SrCdGeSe₄ [Ama2, orthorhombic]; DFT (r2SCAN); D_calc 4.918 g/cm^3; average nearest-neighbor distance ⟨d_NN⟩ 2.514 Å; cell length a 10.95 Å; lattice parameter b 10.80 Å; c lattice constant 6.724 Å; mean bond length between the Cd site and its 4 nearest neighbours 2.696 Å
AgRa₂ReO₆ [Fm3̄m, cubic]; hybrid DFT (HSE06); D_calc 8.933 g/cm^3; average nearest-neighbor distance ⟨d_NN⟩ 2.160 Å; cell length a 8.555 Å; mean bond length between the Ag site and its 6 nearest neighbours 2.402 Å
GaTa₃N₆ [P1, triclinic]; DFT (r2SCAN); D_calc 9.29 g/cm^3; formation energy ΔE_cp relative to the most competing phases 150 meV atom⁻¹; crystal binding energy relative to isolated atoms 6.54 eV atom⁻¹
ScInGaNiO6 [R3]; DFT (r2SCAN); D_calc 5.947 g/cm^3; average nearest-neighbor distance ⟨d_NN⟩ 1.979 Å; cell length a 5.155 Å; c lattice constant 13.98 Å; mean bond length between the Ni site and its 6 nearest neighbours 1.974 Å
NaRhCl₆ [R3̄, rhombohedral]; DFT (r2SCAN); D_calc 3.027 g/cm^3; average nearest-neighbor distance ⟨d_NN⟩ 2.369 Å; cell length a 6.266 Å; c lattice constant 16.39 Å; mean radius of the first coordination shell around the chlorine site 2.308 Å
K₅Na₃Ta₅Nb₃O₂₄ [P1, triclinic]; DFT (r2SCAN); D_calc 6.02 g/cm^3; formation energy ΔE_cp relative to the most competing phases 12 meV atom⁻¹; crystal binding energy relative to isolated atoms 6.22 eV atom⁻¹
FrMgSb [P6₃/mmc, hexagonal]; DFT (r2SCAN); D_calc 4.80 g/cm^3; formation energy ΔE_cp relative to the most competing phases 122 meV atom⁻¹
Ca₃Fe₃N₅ [P1̄, triclinic]; DFT (r2SCAN); D_calc 4.07 g/cm^3; formation energy ΔE_cp relative to the most competing phases -60 meV atom⁻¹; crystal binding energy relative to isolated atoms 4.75 eV atom⁻¹